First-principles data

KNaPH (P3m1) was studied in MACE-MPA-0 (machine-learned potential), where its cell volume V (4 atoms) equals 91.65 Å³.
Within PBEsol, CdHgAs<sub>4</sub> (F222) is found to have a volume of the unit cell of 600.3 Å³ and a number of formula units Z of 4.
Mg3Ti5C2O4 (R-3m) was studied in r²SCAN, where its conventional cell volume (hexagonal axes, 42 atoms) equals 459.1 Å³.
tetragonal CuZr<sub>2</sub> was studied in PET-OMAD-S (machine-learned potential), where its volume of the conventional unit cell equals 112.4 Å³, its number of atoms in the cell equals 6 and its volume per atom equals 18.73 Å³.
Within HSE06, AlIrO<sub>4</sub> (Cmmm) is found to have a cell volume (Z = 2) of 117.2 Å³.
Within OFR2, LuFeNS (P4/mmm) (remark: not the ground state) is found to have a cell volume V of 56.75 Å³ and a number of atoms in the cell of 4.
Within r2SCAN+rVV10, Na<sub>2</sub>TlGaTe<sub>4</sub> (I-42m) is found to have a volume of the conventional unit cell of 477.1 Å³ and a number of atoms in the cell of 16.
Within r²SCAN, Pd2Zn3 (P-3m1) is found to have a unit cell volume of 79.19 Å³ and a number of atoms in the cell of 5.